At the r2SCAN+rVV10 level, Al (100) [Fm-3m] on top of Cu3TaS4 (100) [P-43m] shows a shortest distance across of 2.49 Å. According to r2SCAN+rVV10, Pm-3m MgAu(100) on Pca21 ZrO2(100) has a shortest distance across of 1.99 Å and an interface dipole of -0.22 eV. At the r2SCAN+rVV10 level, Au (111) [Fm-3m] on top of ZrO2 (100) [P4_2/nmc], coincidence cell 4 shows a shortest distance across of 2.43 Å and an interface dipole of 1.02 eV. According to r2SCAN+rVV10, Mo5Si3 (110) [I4/mcm] on top of HfSe2 (0001) [P-3m1] has a shortest distance across of 2.59 Å and an interface dipole of -0.45 eV. At the r2SCAN+rVV10 level, Au (100) [Fm-3m] on top of AgInTe2 (001) [I-42d] shows a shortest distance across of 2.71 Å and an interface dipole of -0.296 eV. At the r2SCAN+rVV10 level, I-42d CuInTe2(001) on F-43m GaSb(100), fit 2 shows a shortest distance across of 2.51 Å. According to r2SCAN+rVV10, Ni3Si (100) [Pm-3m] on top of ZrO2 (001) [P4_2/nmc] has a shortest distance across of 1.94 Å and an interface dipole of 0.41 eV. According to r2SCAN+rVV10, Cu (110) [Fm-3m] on top of GaSb (110) [F-43m] has a shortest distance across of 2.45 Å and an interface dipole of 0.25 eV. At the r2SCAN+rVV10 level, Mo2N (100) [I4_1/amd] on top of Au2O3 (110) [Fdd2] shows a shortest distance across of 2.01 Å and an interface dipole of -1.97 eV. According to r2SCAN+rVV10, TaNi2 (001) [I4/mmm] on top of KZnF3 (100) [Pm-3m], coincidence cell 2 has a shortest distance across of 2.03 Å and an interface dipole of 0.475 eV. At the r2SCAN+rVV10 level, MgTi2O5 (001) [Cmcm] on top of C (110) [Fd-3m] shows a shortest distance across of 1.42 Å. At the r2SCAN+rVV10 level, Au (111) [Fm-3m] on top of Si3N4 (10-10) [P6_3/m] shows a shortest distance across of 2.20 Å and an interface dipole of -1.46 eV. At the r2SCAN+rVV10 level, W (110) [Im-3m] on top of K2PdCl6 (111) [Fm-3m] shows a shortest distance across of 2.47 Å and an interface dipole of -0.900 eV. At the r2SCAN+rVV10 level, BaS (100) [Fm-3m] on top of SiO2 (001) [P4_12_12] shows a shortest distance across of 2.09 Å. According to r2SCAN+rVV10, Pnma NiGe(011) on I4/mmm Bi2O2Se(112) has a shortest distance across of 1.85 Å. According to r2SCAN+rVV10, HgIn (01-12) [R-3m] on top of Na3AgO2 (110) [Ibam] has a shortest distance across of 2.11 Å and an interface dipole of 1.95 eV.